* intermetallic ErNiBi [F-43m]: DFT-LDA unit cell volume 246.5 Å³, number of formula units Z 4
* K2VO3F [Pnma]: PBE+U unit cell volume 535.1 Å³, number of formula units Z 4, volume per atom 19.11 Å³
* magnesium tin sulfide Mg2SnS3 [Immm]: r2SCAN meta-GGA unit cell volume 243.1 Å³, number of atoms in the cell 12, volume per atom 20.25 Å³
* intermetallic RuMo [P-3m1]: DFT-LDA unit cell volume (Z = 2) 56.55 Å³
* Se2S [C2]: rVV10 (remark: doubtful: it relaxed to a cell whose proportions differ from the given one's by over 8%) unit cell volume (6 atoms) 154.3 Å³
* hafnium iridium antimonide HfIrSb [Pnma]: rev-vdW-DF2 unit cell volume 236.3 Å³, number of formula units Z 4
* barium strontium titanium oxide Ba2SrTi3O9 [P4/mmm]: rigid-ion Morse (force field) unit cell volume (Z = 1) 188.6 Å³
* intermetallic FePt4 [I4/m]: r2SCAN meta-GGA unit cell volume (Z = 2) 148.5 Å³
* Zr4HfWPd2Si8 [Cm]: r2SCAN meta-GGA unit cell volume (32 atoms) 522.0 Å³, volume per atom 16.31 Å³
* cubic SrHfO3 [Pm-3m]: rSCAN unit cell volume (5 atoms) 68.95 Å³
* barium molybdenum oxide Ba3MoO6 [I4/m]: r2SCAN meta-GGA unit cell volume 335.8 Å³, number of formula units Z 2
* chromium gallium carbide Cr3GaC2 [P6_3/mmc]: r2SCAN meta-GGA unit cell volume 130.7 Å³, number of atoms in the cell 12, volume per atom 10.89 Å³